Computed values

Crystal  Symmetry  Theory  Result
La3Sn  Pm-3m  r2SCAN+D3(BJ)  volume of the conventional unit cell 125.3 Å³; number of atoms in the cell 4; volume per atom 31.32 Å³
UCoGa5  P4/mmm  LDA  volume of the conventional unit cell (Z = 1) 112.0 Å³
AgIn6Sb  P4/mmm  r²SCAN  volume of the conventional unit cell (Z = 1) 202.5 Å³
Co2VSi2  I4/mmm  PET-OMat-S (machine-learned potential)  volume of the conventional unit cell (Z = 2) 125.1 Å³; volume per atom 12.51 Å³
MgY2HfO6  R-3  GGA-PBEsol  volume of the conventional unit cell (hexagonal axes, Z = 3) 374.7 Å³; volume per atom 12.49 Å³
Cu4BeSe4  P-42m  r²SCAN  volume of the conventional unit cell 161.2 Å³; number of atoms in the cell 9
monoclinic AlNbO4  -  MACE-MPA-0 (machine-learned potential)  volume of the conventional unit cell (24 atoms) 295.4 Å³
C4Si  R-3m  PET-OMat-S (machine-learned potential)  volume of the conventional unit cell (hexagonal axes, Z = 6) 229.4 Å³; volume per atom 7.647 Å³
WS3  Pm-3m  GGA-PBEsol  volume of the conventional unit cell (Z = 1) 99.80 Å³; volume per atom 24.95 Å³
sarcopside-type Ni3P2O8  P2_1/c  GGA-PBEsol  volume of the conventional unit cell (Z = 2) 270.7 Å³
CrMoB2  I-4m2  MACE-MPA-0 (machine-learned potential)  volume of the conventional unit cell (16 atoms) 150.9 Å³; volume per atom 9.432 Å³
Cu2ZnO4  I4_1/amd  r2SCAN+U  volume of the conventional unit cell 304.6 Å³; number of atoms in the cell 28
beta-MgPd3  -  r²SCAN  volume of the conventional unit cell 60.76 Å³; number of atoms in the cell 4; volume per atom 15.19 Å³
ScSb  P63/mmc  r²SCAN  volume of the conventional unit cell 205.7 Å³; number of formula units Z 4
YRhB4  Cmmm  r²SCAN  volume of the conventional unit cell 244.6 Å³; number of atoms in the cell 24; volume per atom 10.19 Å³
Y5PtAu4  P4/mmm  r²SCAN  volume of the conventional unit cell 226.5 Å³; number of formula units Z 1